Simulation summary

AsF3 (Pna2_1, no. 33)
functional: PBEsol+D3
unit cell volume (16 atoms): 220.4 Å³

Fe2CoPd3Ni2 (R3m)
functional: GGA-PBEsol
unit cell volume (hexagonal axes): 298.3 Å³
number of formula units Z: 3

MgSnO2 (P4mm, no. 99)
functional: PBE+D3(BJ)
unit cell volume: 68.36 Å³
number of atoms in the cell: 4

CoFe6Si (P4/mmm, no. 123)
functional: r²SCAN
conventional cell volume (8 atoms): 91.28 Å³

MgHfCu4 (F-43m)
functional: r²SCAN
volume of the conventional unit cell: 337.0 Å³
number of atoms in the cell: 24

Ge2SiO6 (P42/mnm)
functional: HSEsol
cell volume: 154.4 Å³
number of formula units Z: 2

AgKSb2S4 (C2, no. 5)
functional: GGA-PBE
unit cell volume (Z = 2): 471.4 Å³

InMg2KSe2S2 (Fmm2, no. 42)
functional: GGA-PBEsol
cell volume V: 856.2 Å³
number of atoms in the cell: 32
volume per atom: 26.76 Å³

Cu2BaGeS4 (P3_121, no. 152)
functional: B3LYP
volume of the unit cell (Z = 3): 555.4 Å³
volume per atom: 23.14 Å³

SnBaNCl (R3m, no. 160)
functional: PET-MAD-S 1.6 (machine-learned potential)
conventional cell volume (hexagonal axes): 304.6 Å³
number of formula units Z: 3

NiPdScMg (F-43m, no. 216)
functional: SOGGA
unit cell volume: 247.6 Å³
number of atoms in the cell: 16

Zn2Au5W (Fmmm, no. 69)
functional: r²SCAN
unit cell volume: 526.5 Å³
number of formula units Z: 4
volume per atom: 16.45 Å³

RbK2Yb3S6 (C2/m)
functional: GGA-PBEsol
volume of the unit cell (24 atoms): 599.3 Å³

RuCaSrH6 (F-43m, no. 216)
functional: r²SCAN
conventional cell volume: 406.4 Å³
number of atoms in the cell: 36

Zn4NaSbTe3 (P6_3mc, no. 186)
functional: r²SCAN
unit cell volume (Z = 2): 489.1 Å³

TlPdBa (Pbcm, no. 57)
functional: r²SCAN
conventional cell volume: 344.6 Å³
number of formula units Z: 4
volume per atom: 28.72 Å³

SnAg2MgSSe3 (Cm, no. 8)
functional: optB88-vdW
volume of the unit cell: 430.4 Å³
number of formula units Z: 2
volume per atom: 26.90 Å³

Zr2HfCa2C3O2 (I4/mmm, no. 139)
functional: r²SCAN
unit cell volume: 265.2 Å³
number of formula units Z: 2

Nb5HfN6 (P-6m2, no. 187)
functional: GGA-PBEsol
unit cell volume: 126.5 Å³
number of formula units Z: 1

NiAs-type CuSn
functional: PET-OMat-S (machine-learned potential)
cell volume V (Z = 2): 77.63 Å³

CuNaCl2 (P3m1, no. 156)
functional: PBE+U
volume of the unit cell: 98.64 Å³
number of atoms in the cell: 4
volume per atom: 24.66 Å³

ZnAg2Cl6 (C2, no. 5)
functional: r2SCAN+rVV10
volume of the unit cell: 415.3 Å³
number of formula units Z: 2

BaSrZn2SiSn (P3m1, no. 156)
functional: r²SCAN
unit cell volume: 166.3 Å³
number of formula units Z: 1
volume per atom: 27.71 Å³

Sn2InMg9 (P4/mmm, no. 123)
functional: r²SCAN
unit cell volume (Z = 1): 264.5 Å³